First-principles data

Crystal, Symmetry, Theory, Result
tetragonal Ca2Zn3Ga4Ge, "P-4m2, no. 115", DFT-r2SCAN, bare Drude plasma energy 5.07 eV; lowest bare plasma energy over all polarisations 1.90 eV; lowest plasmon energy 13.44 eV; percentage of solar radiation absorbed by an opaque slab 38 %; daylight transmission at 10 nm thickness 17 %; width of the hyperbolic frequency range 0.00 eV
Sr2IrCuC, P4/mmm, DFT-r2SCAN, bare Drude plasma energy 4.26 eV; lowest bare plasma energy over all polarisations 2.13 eV; lowest plasmon energy 8.47 eV; −Re(ε)/Im(ε) at a wavelength of 633 nm 0.05; percentage of solar radiation absorbed by an opaque slab 49 %; daylight transmission at 10 nm thickness 37 %
cubic AuZnAl, "F-43m, no. 216", DFT-r2SCAN, bare Drude plasma energy 8.78 eV; lowest plasmon energy 3.03 eV; width of the transparent region above the plasmon frequency 0.00 eV; −Re(ε)/Im(ε) at a wavelength of 633 nm 4.1; percentage of solar radiation absorbed by an opaque slab 16 %; daylight transmission at 10 nm thickness 47 %
monoclinic RhAu2In2Bi2, "C2/m, no. 12", DFT-r2SCAN, bare Drude plasma energy 4.43 eV; lowest bare plasma energy over all polarisations 3.72 eV; lowest plasmon energy 10.30 eV; −Re(ε)/Im(ε) at a wavelength of 633 nm 0.18; percentage of solar radiation absorbed by an opaque slab 34 %; daylight transmission at 10 nm thickness 17 %
BaY2Pt9, R-3m, DFT-r2SCAN, bare Drude plasma energy 3.50 eV; lowest bare plasma energy over all polarisations 2.73 eV; −Re(ε)/Im(ε) at a wavelength of 633 nm 0.18; percentage of solar radiation absorbed by an opaque slab 38 %; daylight transmission at 10 nm thickness 19 %; width of the hyperbolic frequency range 0.00 eV
HfPd9Ag2, P4/mmm, DFT-r2SCAN, bare Drude plasma energy 4.12 eV; −Re(ε)/Im(ε) at a wavelength of 633 nm 0.30; percentage of solar radiation absorbed by an opaque slab 36 %; daylight transmission at 10 nm thickness 24 %; width of the hyperbolic frequency range 0.00 eV; interband ε_2 averaged over 800–2500 nm 50
cubic Ni2PdS4, "Fd-3m, no. 227", DFT-r2SCAN, bare Drude plasma energy 3.02 eV; lowest plasmon energy 4.75 eV; width of the transparent region above the plasmon frequency 0.00 eV; −Re(ε)/Im(ε) at a wavelength of 633 nm 0.31; percentage of solar radiation absorbed by an opaque slab 43 %; daylight transmission at 10 nm thickness 31 %
tetragonal Pd5SnSe, "P4/mmm, no. 123", DFT-r2SCAN, bare Drude plasma energy 4.36 eV; lowest bare plasma energy over all polarisations 4.21 eV; −Re(ε)/Im(ε) at a wavelength of 633 nm 0.38; percentage of solar radiation absorbed by an opaque slab 40 %; daylight transmission at 10 nm thickness 27 %; width of the hyperbolic frequency range 0.00 eV
La2TiRh4Ge3, P-4m2, DFT-r2SCAN, bare Drude plasma energy 2.83 eV; lowest bare plasma energy over all polarisations 1.79 eV; lowest plasmon energy 14.75 eV; percentage of solar radiation absorbed by an opaque slab 47 %; daylight transmission at 10 nm thickness 23 %; width of the hyperbolic frequency range 0.00 eV
orthorhombic Pd3Sn2P, "Cmc21, no. 36", DFT-r2SCAN, bare Drude plasma energy 3.75 eV; lowest bare plasma energy over all polarisations 3.64 eV; lowest plasmon energy 16.39 eV; −Re(ε)/Im(ε) at a wavelength of 633 nm 0.18; percentage of solar radiation absorbed by an opaque slab 39 %; daylight transmission at 10 nm thickness 21 %
tetragonal CaAuIn3, "I4mm, no. 107", DFT-r2SCAN, bare Drude plasma energy 5.41 eV; lowest bare plasma energy over all polarisations 3.59 eV; lowest plasmon energy 10.93 eV; −Re(ε)/Im(ε) at a wavelength of 633 nm 0.24; percentage of solar radiation absorbed by an opaque slab 36 %; daylight transmission at 10 nm thickness 16 %
rhombohedral Hf3Zr4TaN8, "R-3m, no. 166", DFT-r2SCAN, bare Drude plasma energy 7.54 eV; lowest plasmon energy 3.54 eV; width of the transparent region above the plasmon frequency 0.00 eV; −Re(ε)/Im(ε) at a wavelength of 633 nm 6.3; percentage of solar radiation absorbed by an opaque slab 10 %; daylight transmission at 10 nm thickness 56 %
tetragonal Nb2RhIr9, "P4/mmm, no. 123", DFT-r2SCAN, bare Drude plasma energy 4.95 eV; lowest bare plasma energy over all polarisations 3.70 eV; −Re(ε)/Im(ε) at a wavelength of 633 nm 0.01; percentage of solar radiation absorbed by an opaque slab 31 %; daylight transmission at 10 nm thickness 9 %; width of the hyperbolic frequency range 0.00 eV
orthorhombic RhPd2Al2, "Cmmm, no. 65", DFT-r2SCAN, bare Drude plasma energy 5.40 eV; lowest bare plasma energy over all polarisations 4.86 eV; lowest plasmon energy 15.93 eV; −Re(ε)/Im(ε) at a wavelength of 633 nm 0.31; percentage of solar radiation absorbed by an opaque slab 40 %; daylight transmission at 10 nm thickness 33 %
orthorhombic CaNi4Ge, "Cmmm, no. 65", DFT-r2SCAN, bare Drude plasma energy 3.75 eV; lowest bare plasma energy over all polarisations 3.22 eV; lowest plasmon energy 14.41 eV; −Re(ε)/Im(ε) at a wavelength of 633 nm 0.46; percentage of solar radiation absorbed by an opaque slab 35 %; daylight transmission at 10 nm thickness 28 %
shandite-type Ni3Pb2Se2, R-3m, DFT-r2SCAN, bare Drude plasma energy 2.33 eV; lowest bare plasma energy over all polarisations 2.07 eV; lowest plasmon energy 15.11 eV; percentage of solar radiation absorbed by an opaque slab 49 %; daylight transmission at 10 nm thickness 24 %; width of the hyperbolic frequency range 0.00 eV